Computed values

1. orthorhombic NaAtO3 [Pnma, #62]: r2SCAN unit-cell volume (Z = 4) 282.6 Å³
2. Ga3AlNP3 [R3m]: r2SCAN cell volume (hexagonal axes) 433.4 Å³, number of formula units Z 3
3. tetragonal BaMnFeP2 [I-4m2, #119]: MACE-MPA-0 (machine-learned potential) unit cell volume (Z = 2) 183.1 Å³, volume per atom 18.31 Å³
4. tetragonal Ba2CaWO6 [I4/m, #87]: HSE06 volume of the unit cell (20 atoms) 295.6 Å³
5. monoclinic ordered In0.25Ga0.5Al0.25Sb0.5As0.5 [Cm, #8]: LDA cell volume (16 atoms) 421.2 Å³
6. orthorhombic SrNi2Si2N [Fmmm, #69]: HISS cell volume (24 atoms) 338.7 Å³, volume per atom 14.11 Å³
7. tetragonal NbAu [P4/nmm, #129]: MS2 cell volume (4 atoms) 69.60 Å³
8. monoclinic NiNb4C2S4 [P2/m, #10]: r2SCAN conventional cell volume 161.8 Å³, number of atoms in the cell 11
9. monoclinic Pb2TiO6 [P2/c, #13]: r2SCAN+rVV10 unit cell volume 441.7 Å³, number of atoms in the cell 36
10. monoclinic GeSiN2O [Cm, #8]: PBE unit cell volume (10 atoms) 132.2 Å³
11. TiFe [Pm-3m]: r2SCAN conventional cell volume (2 atoms) 25.39 Å³
12. tetragonal Ru3RhAl4 [P4/mmm, #123]: r2SCAN unit-cell volume 105.9 Å³, number of formula units Z 1, volume per atom 13.24 Å³
13. tetragonal ordered Ba0.75Sr0.25 [I4/mmm, #139]: HSE03 conventional cell volume 522.2 Å³, number of atoms in the cell 8
14. orthorhombic PdBe2 [Fddd, #70]: r2SCAN cell volume 247.2 Å³, number of atoms in the cell 24
15. tetragonal CaRu2Ge2 [I4/mmm, #139]: TPSS volume of the conventional unit cell 181.7 Å³, number of atoms in the cell 10
16. CoPt [Cm]: r2SCAN unit cell volume (12 atoms) 159.8 Å³